Calculated properties

GGA-PBEsol gives TaV2B6 in R-3m, rhombohedral a compression modulus of 303 GPa.
r²SCAN predicts that LiSc2H3O2 in R3m, rhombohedral has a mass density of 2.96 g/cm^3 and a formation energy with respect to competing phases of 109 meV/atom.